Formula  Symmetry  Theory  Result
orthorhombic ordered Pd2Si0.5Ge0.5  Imma, no. 74  PET-OMat-S (machine-learned potential)  cell volume (24 atoms) 369.3 Å³
hexagonal TaWTe4  P-6m2, no. 187  rev-vdW-DF2  cell volume 157.2 Å³; number of formula units Z 1